Calculated properties

compound	space group	functional	spin polarisation of a current along its best direction [%]	largest altermagnetic splitting [eV]	mean altermagnetic splitting [eV]	lead of the best altermagnetic order over the best other [meV per magnetic atom]
Cu2PbO3	Cmme, no. 67	r2SCAN	0.0	0.00	0.000	-8.4
CoLi2GeO4	Pc, no. 7	r2SCAN	0.0	0.00	0.000	-4.0
CrLi2Cl4	Fdd2, no. 43	r2SCAN+U	0.0	0.00	0.000	-5.4
silver chromium diselenide	P63mc, no. 186	r2SCAN	0.0	0.00	0.000	0.0
trirutile cobalt tantalate	-	r2SCAN+U	0.0	0.00	0.000	-3.3
Mg2ScCr3O8	C2	r2SCAN+U	0.0	0.00	0.000	-1.2